Simulation summary

Cd$_3$SbBr$_2$Cl in Pm
functional: PET-OMAD-S (machine-learned potential)
volume of the conventional unit cell: 259.4 Å³
number of atoms in the cell: 7

Hf3Ru4Ge in Pmmm
functional: DFT (r2SCAN)
volume of the unit cell: 128.2 Å³
number of formula units Z: 1

Pt$_4$Au in C2/m
functional: PET-OMat-S (machine-learned potential)
volume of the unit cell: 160.0 Å³
number of formula units Z: 2

BiSbSeTe2 in R-3m
functional: SCAN+rVV10
unit cell volume (hexagonal axes): 949.5 Å³
number of atoms in the cell: 30